Calculated properties

Crystal, Symmetry, Case, Method, Result
CdGeTeO6, P312, -, MN15, calculated smallest direct gap 6.286 eV
Rh6Ga5Sn, Cmmm, -, r²SCAN, mean Bader charge (Rh) -0.66 e; mean Bader charge (Ga) 0.64 e; mean Bader charge (Sn) 0.78 e
CaZn3O4, Amm2, -, r²SCAN, hole mass (along a) 1.7 m_e; hole mass (along c) 2.2 m_e; hole mass (along b) 3.5 m_e
UCuGa, P63/mmc, -, r²SCAN, unscreened plasma energy of free electrons 2.66 eV; lowest plasmon 14.86 eV; sunlight absorbed by an opaque piece 42 %; daylight through a 10 nm film 18 %; mean interband ε2 from 800 to 2500 nm 42
TlPuO3, Fd-3m, -, r²SCAN, electron density of states mass 0.35 m_e; effective density of conduction states at 300 K 5.3e+18 per cm³; distance to the next conduction band of its spin 0.23 eV; distance to the conduction bottom of the other spin 0.08 eV; hole mass 5.5 m_e; hole density of states mass 6.1 m_e
SrSn5, Immm, -, r²SCAN, states at the Fermi level 0.40 per eV per atom
Ti2IrS6, C2/m, -, r2SCAN+rVV10, elastic constant (C44) 27.2 GPa; elastic constant (C55) 36.2 GPa; elastic constant (C66) 20.8 GPa; elastic constant (C15) 15.9 GPa; elastic constant (C25) 5.4 GPa; elastic constant (C35) 30.9 GPa
Ba3Y2UO9, P-3m1, -, r²SCAN, energy above hull 3 meV/atom; cohesive energy 6.51 eV/atom; density 6.46 g/cm³; formation energy with spin-orbit coupling -3.501 eV/atom
CoPd2Sn4, R-3m, -, r²SCAN, shear modulus 33.1 GPa; Young's modulus 88.9 GPa; Poisson ratio 0.34; density 8.73 g/cm³; hydrostatic bulk modulus 91.7 GPa; universal anisotropy index 1.1
NbVNiIr, Pmmm, -, r²SCAN, quadrupole coupling size (V) 1.36 MHz; highest NQR line (V) 0.292 MHz; field gradient Vzz (Ni) -2.12 ×10²¹ V/m²; field gradient's asymmetry (Ni) 0.10; quadrupole coupling size (Ni) 8.31 MHz; highest NQR line (Ni) 4.16 MHz
alpha′-Ag3In, -, "[110], [001] shear strain component = +5.4%", r²SCAN, lowest optical phonon at the zone centre (negative if imaginary) 84.13 cm⁻¹
Nb5Bi, Cmmm, -, PET-OMat-S (machine-learned potential), shear modulus (Hill average) 49.83 GPa; Young's modulus (Hill average) 134.9 GPa; Poisson's ratio (Hill average) 0.354; longitudinal speed of sound in a polycrystal 4.773 km/s; transverse speed of sound in a polycrystal 2.271 km/s; elastic Debye temperature 283.6 K